Simulation summary

Compound, Symmetry, Theory, Ratio of the lowest phonon gap's upper edge to its lower (1 if there is no gap) by a learned potential, Zero-point energy by a learned potential [meV per atom], Vibrational entropy at 298 K by a learned potential [J/(mol K)]
YHfSnN3, Pnma, "PET-MAD, harmonic, on a structure that the potential relaxed and DFT didn't", 1, 57.1, 140.4
MoGa2Si, C2/c, "PET-MAD, harmonic, on a structure that the potential relaxed and DFT didn't", 1, 37.6, 123.6